Task: estimate the r2SCAN result for Au in contact with BAs(110).
Answer: γ_int 1.22 J m-2

Q: What does r2SCAN give for Y3NiZn in #69?
A: The mean atomic volume is 23 Å³ per atom.

Task: estimate the r2SCAN result for Y2Ni3IrGe4 in #115.
Answer: elastic constant C11 217 GPa, elastic constant C12 64.6 GPa, elastic constant C13 120 GPa, elastic constant C33 218 GPa, elastic constant C44 76.1 GPa and elastic constant C66 46.5 GPa

Task: estimate the r²SCAN+U result for Ba2ScMoO6 in I4/mmm.
Answer: minimum Mo–O interatomic distance 1.91 Å, minimum Sc–O interatomic distance 2.10 Å and minimum Ba–O interatomic distance 2.89 Å

Task: estimate the r2SCAN result for Na2MnRh2S6 in #12.
Answer: magnitude of CQ(Mn) 15.7 MHz, highest Mn NQR frequency 4.19 MHz, Rh-site Vzz 2.27 ×10²¹ V/m² and (Vxx − Vyy)/Vzz at the Rh site 0.43

Q: What does r²SCAN+rVV10 give for LiV2Mo2O8(AsO4) in #14?
A: The ΔHf is -2.2 eV atom⁻¹.

Q: What does r²SCAN+U+rVV10 give for FeTeCl7 in #1?
A: The G-modulus is 6.3 GPa, the Young's modulus of elasticity is 16.0 GPa, the Poisson ratio is 0.27, the ρ_calc is 2.83 g cm⁻³, the bulk modulus under hydrostatic loading is 11.7 GPa and the universal anisotropy is 0.07.

Task: estimate the r2SCAN result for Ta2Nb2Ru in #139.
Answer: L* (CIELAB colour) 83, CIELAB a* 1, yellowness (b*) 5 and C* value in CIELAB color space 5

Q: What does r²SCAN+U give for Na3SrEu2Sb2As in #38?
A: The paramagnetic Curie–Weiss temperature is -17 K.

Task: estimate the r2SCAN result for Ca2Pd5InAl2 in #127.
Answer: optical absorption per unit volume of a small spherical particle in water between 400 and 700 nm 30 μm²/μm³ and optical absorption per unit volume of a small spherical particle in water between 700 and 1350 nm 4.1 μm²/μm³

Q: What does r2SCAN give for spinel Yb2FeS4?
A: The reflectivity at 450 nm is 20 %, the reflectivity at 550 nm is 24 %, the reflectivity at 633 nm is 25 % and the reflectivity at 650 nm is 25 %.

Q: What does r²SCAN+U+rVV10 give for Cs2RbMn3Cl9 in #166?
A: The hull distance is 2 meV/atom and the ρ_calc is 3.44 g cm⁻³.

Task: estimate the r2SCAN result for TiCu4 in I4/m (+4.5% biaxial strain in the (001) plane, other dimensions held).
Answer: average nearest-neighbor distance 2.650 Å, shortest Ti nearest-neighbour distance 2.662 Å and maximum distance from Ti to its first-shell neighbors 2.701 Å

Q: What does r²SCAN + spin-orbit coupling give for Ba2Mg2Sb2O in #194?
A: The spin-splitting energy ΔE (VB) is 0.00 meV, the spin-splitting parameter α of the valence band is 0.00 eV Å, the spin splitting of the conduction band is 0.00 meV and the conduction-band spin-splitting constant α is 0.00 eV Å.

Task: estimate the HSE06 + spin-orbit coupling result for electrons in Na2ZnS2 in #72.
Answer: maximum PF/τ at 300 K 2.1 ×10¹⁰ W/(m K² s), maximum PF/τ at 600 K 5.8 ×10¹⁰ W/(m K² s) and maximum PF/τ at 900 K 10 ×10¹⁰ W/(m K² s)

Q: What does r2SCAN give for ZnTa2(P2O7)3 in #14?
A: The density of states effective mass for electrons is 8.3 m_e, the 300 K effective density of conduction-band states NC is 6e+20 per cm³, the gap to the next-higher conduction band is 0.00 eV, the valence-band hole effective mass is 18 m_e, the density of states effective mass of holes is 17 m_e and the effective density of states in the valence band at 300 K is 1.8e+21 per cm³.

Task: estimate the r²SCAN+rVV10 result for the (01-15) surface of Mg3H4O in R-3m.
Answer: surface energy 0.8 J m-2

Q: What does r2SCAN give for Nb4Ga2C in #227?
A: The Im ε_inter at ħω = 0.5 eV is 50, the Im ε_inter at ħω = 0.75 eV is 47, the Im ε_inter at ħω = 1 eV is 45, the Im ε_inter at ħω = 1.25 eV is 37, the Im ε_inter at ħω = 1.5 eV is 36 and the Im ε_inter at ħω = 2 eV is 23.

Q: What does r2SCAN give for FeRhCu in #129?
A: The L* (CIELAB colour) is 83, the CIELAB a* is 2, the yellowness (b*) is 3 and the C* value in CIELAB color space is 4.

Q: What does HSE06 give for NdBi(PO4)2 in #119 (remark: 4f levels left out)?
A: The calculated lowest direct bandgap is 6.17 eV.

Q: What does r²SCAN with HSE06 band edges give for the Si_Al defect in Al2S3 in #141 (Wyckoff position 8c at (0, 0, 0), growth conditions giving the defect its lowest formation energy) (remark: further charges may be stable)?
A: The formation energy with the Fermi level at midgap is 0.73 eV.

Task: estimate the r2SCAN result for Sc6Ni5Ge in #71.
Answer: ρλ along the worst axis 12.3 ×10⁻¹⁶ Ω m²

Task: estimate the r²SCAN+rVV10 result for BaAgSbSe3 in C2/c.
Answer: electron effective mass m* 0.68 m_e

Task: estimate the r²SCAN+rVV10 with HSE06 band edges result for Fm-3m TaC(100) on P42/mnm CoF2(110) (remark: this method failed a lab check: a barrier's change between two metals on one substrate).
Answer: n-type Schottky barrier 2.21 eV and p-type Schottky barrier 2.75 eV